Computed values

Pd6InGe [P4/mmm]
functional: DFT-r2SCAN
unscreened intraband plasma energy: 3.92 eV
minimum principal-axis bare plasma energy ħω_p,min: 3.87 eV
plasmonic quality factor −ε1/ε2 at 633 nm: 0.23
solar-weighted absorptance of an optically thick sample: 37 %
light transmittance τv of a 10 nm layer: 14 %
spectral width of the hyperbolic regime: 0.00 eV

Hf3TiRh4 [P4/mmm]
functional: DFT-r2SCAN
unscreened intraband plasma energy: 5.13 eV
minimum principal-axis bare plasma energy ħω_p,min: 3.70 eV
energy of the lowest plasmon mode: 12.16 eV
plasmonic quality factor −ε1/ε2 at 633 nm: 0.14
solar-weighted absorptance of an optically thick sample: 41 %
light transmittance τv of a 10 nm layer: 42 %

TaSe5 [Cmcm]
functional: r²SCAN+rVV10
unscreened intraband plasma energy: 3.54 eV
minimum principal-axis bare plasma energy ħω_p,min: 0.67 eV
energy of the lowest plasmon mode: 19.97 eV
solar-weighted absorptance of an optically thick sample: 56 %
spectral width of the hyperbolic regime: 0.11 eV

Ca3Mg2Ag6 [Im-3m]
functional: DFT-r2SCAN
unscreened intraband plasma energy: 4.39 eV
energy of the lowest plasmon mode: 8.84 eV
plasmonic quality factor −ε1/ε2 at 633 nm: 2.0
solar-weighted absorptance of an optically thick sample: 19 %
light transmittance τv of a 10 nm layer: 46 %
mean imaginary dielectric constant ε₂ due to interband transitions at wavelengths of 800 to 2500 nm: 33

Ca5Rh2Au2 [Cmce]
functional: DFT-r2SCAN
unscreened intraband plasma energy: 2.18 eV
minimum principal-axis bare plasma energy ħω_p,min: 2.01 eV
energy of the lowest plasmon mode: 9.48 eV
plasmonic quality factor −ε1/ε2 at 633 nm: 0.18
solar-weighted absorptance of an optically thick sample: 45 %
light transmittance τv of a 10 nm layer: 36 %

Mg4IrPdGe2 [P-6m2]
functional: DFT-r2SCAN
unscreened intraband plasma energy: 4.63 eV
minimum principal-axis bare plasma energy ħω_p,min: 0.66 eV
energy of the lowest plasmon mode: 15.11 eV
solar-weighted absorptance of an optically thick sample: 46 %
light transmittance τv of a 10 nm layer: 30 %
spectral width of the hyperbolic regime: 0.41 eV

TaRh3Ga2 [P4/mmm]
functional: DFT-r2SCAN
unscreened intraband plasma energy: 5.28 eV
minimum principal-axis bare plasma energy ħω_p,min: 5.09 eV
energy of the lowest plasmon mode: 21.37 eV
solar-weighted absorptance of an optically thick sample: 43 %
light transmittance τv of a 10 nm layer: 21 %
spectral width of the hyperbolic regime: 0.00 eV

Sc4AuGa3 [P4/mmm]
functional: DFT-r2SCAN
unscreened intraband plasma energy: 3.21 eV
minimum principal-axis bare plasma energy ħω_p,min: 2.09 eV
energy of the lowest plasmon mode: 13.73 eV
plasmonic quality factor −ε1/ε2 at 633 nm: 0.11
solar-weighted absorptance of an optically thick sample: 41 %
light transmittance τv of a 10 nm layer: 23 %